DFT results

Within PET-MAD-S 1.6 (machine-learned potential), TiCdCu2Se2Te2 in Fmm2 is found to have a lowest optical phonon at the zone centre (negative if imaginary) of 48.24 cm⁻¹.

Within r²SCAN, RuTi5 in P63/mmc is found to have a wavelength (dip in reflectance) of 510 nm and a reflectance (dip in reflectance) of 50 %.

Within r²SCAN, CrLi3H6 in R-3c is found to have a formation energy of -0.3 eV per atom.

Sn2Mg2LaCa in P-3m1 was studied in r²SCAN, where its unscreened plasma energy of free electrons equals 3.25 eV, its least unscreened plasma energy over polarisations equals 1.45 eV, its lowest plasmon equals 12.21 eV, its sunlight absorbed by an opaque piece equals 50 %, its daylight through a 10 nm film equals 26 % and its width of hyperbolic range equals 0.21 eV.

Within r2SCAN+rVV10 with HSE06 band edges, P4/nmm CaHCl(001) on Pm-3m SrTiO3(100) is found to have a valence offset (film less substrate) of -0.663 eV and a conduction offset (film less substrate) of 0.923 eV.

Within r²SCAN, BeZnSe2 in Pmn21 is found to have a r2SCAN gap without the coupling of 2.94 eV.

BaEuZnTe3 in Cmcm was studied in r2SCAN+rVV10, where its states at the Fermi level equals 0.082 per eV per atom.

Sn2Ni9Sb in P4/mmm was studied in r²SCAN, where its nearest neighbours (Ni–Ni) equals 2.60 Å, its nearest neighbours (Ni–Sb) equals 2.60 Å and its nearest neighbours (Ni–Sn) equals 2.60 Å.